Computed values

HISS gives AgZr$_3$ (No. 139) a unit cell volume of 172.8 Å³ and a number of atoms in the cell of 8.
r2SCAN meta-GGA gives Hf2Mn3Ge (P63/mmc) a unit cell volume of 193.1 Å³ and a number of formula units Z of 2.
PBE+D3(BJ) gives ZrTiS$_4$ (No. 164) a unit cell volume of 120.0 Å³ and a number of formula units Z of 1.
rVV10 gives SbS2 (C2/m) a unit cell volume (24 atoms) of 590.6 Å³.